DFT results

According to r²SCAN+rVV10, HfGeSe3 (R-3) has a density ρ of 6.53 g/cm^3, a decomposition energy (negative if stable) of 130 meV per atom and an atomisation energy per atom of 4.67 eV atom⁻¹.
At the DFT (PBEsol) level, neutral scandium on the gold site (Sc<sub>Au</sub>) in tetragonal AuPdSc<sub>2</sub> (P4/mmm) (32-atom simulation cell) shows a DOS near E<sub>F</sub> (about ±0.4 eV) of 0.888 states/eV per atom.
According to MACE-MPA-0 (machine-learned potential), tetragonal Al<sub>5</sub>PdFe<sub>4</sub> (P4/mmm) has a lowest q = 0 optical phonon frequency ν<sub>opt</sub> (minus sign if imaginary) of 87.51 cm^-1.
At the DFT (r2SCAN) level, U4Ru7B6 (Im-3m) shows a calculated energy band gap of 0.00 eV.
At the DFT (PBEsol) level, tetragonal MnMo<sub>2</sub>B<sub>2</sub> (P4/mbm) shows a spin-resolved plasma frequency ω<sub>p</sub> (each spin) of 2.2 eV, a N(E<sub>F</sub>) per spin of 0.23 per eV per atom, an electron–phonon coupling constant λ for each spin channel of 0.37 and a transport EPC parameter in each spin channel of 0.36.
At the DFT (r2SCAN) level, an orthorhombic LaAsS(100) slab (Pnma) (S-terminated, with La beneath) shows a direction-averaged surface stress (tensile positive) of 2.2 N/m.
At the DFT (r2SCAN) level, SrMg2Ti2O7 (Imm2) shows a calculated energy band gap of 2.62 eV.
According to r²SCAN+rVV10, Rb2CeNd2Se6 (C2/m) has a hole effective mass along a of 1.1 mₑ, a m*<sub>h</sub>,b of 1.4 mₑ and a hole effective mass m<sub>h</sub>* normal to the (001) plane of 5.7 mₑ.